Computed values

NbZrB3 (space group Cmcm)
functional: r²SCAN
ε_1 at 633 nm: 4.1
ε_2 at 633 nm: 22